Simulation summary

formula  space group  functional  result
GaAu4Ag2  C2/m, #12  r²SCAN  mean Bader basin volume (Ag) 17.1 Å³; mean Bader basin volume (Au) 19.6 Å³; mean Bader basin volume (Ga) 12.7 Å³
La2OS2  P2_1/c, #14  r²SCAN  mean Bader basin volume (La) 20.3 Å³; mean Bader basin volume (O) 13.7 Å³; mean Bader basin volume (S) 29.8 Å³
WMoCr  Amm2  r²SCAN  mean Bader basin volume (W) 16.7 Å³; mean Bader basin volume (Mo) 15.3 Å³; mean Bader basin volume (Cr) 11.3 Å³
UTl2K3S6  P-1, #2  r2SCAN+rVV10  mean Bader basin volume (K) 21.3 Å³; mean Bader basin volume (Tl) 26.7 Å³; mean Bader basin volume (U) 17.9 Å³; mean Bader basin volume (S) 31.7 Å³